Calculated properties

HSE06+SOC run on Rb2PbCr2O8 (R-3m), electrons finished: thermoelectric power at 900 K and a carrier density of 1e+18 cm⁻³ = -705 uV/K, thermoelectric power at 900 K and a carrier density of 1e+19 cm⁻³ = -507 uV/K, thermoelectric power at 900 K and a carrier density of 1e+20 cm⁻³ = -309 uV/K, thermoelectric power at 900 K and a carrier density of 1e+21 cm⁻³ = -122 uV/K
r2SCAN+SOC run on SnSb2Te4 (R-3m), electrons (remark: The undoped crystal's own electrons and holes change the coefficient by 10 μV/K or more up to 10¹⁸ per cm³ at 300 K, up to 10¹⁹ at 600 K and up to 10²⁰ at 900 K, and the second set's often at heavier doping and lower temperature too. Those values, of which some even have their sign reversed, hang on the gap, and on giving electrons and holes the same relaxation time. r2SCAN usually makes a gap too narrow. HSE06 gives these bands a gap of 0.12 eV) finished: thermoelectric power at 900 K and a carrier density of 1e+18 cm⁻³ = 81 uV/K, thermoelectric power at 900 K and a carrier density of 1e+20 cm⁻³ = -172 uV/K, thermoelectric power at 900 K and a carrier density of 1e+21 cm⁻³ = -140 uV/K